Computed values

We ran DFT-PBEsol on ScInN2 (space group P3m1) (+1.2% biaxial strain in the (0001) plane) and found that its S-wave velocity of the polycrystalline material is 2.930 km s⁻¹ and its Debye temperature from elastic constants is 399.2 K.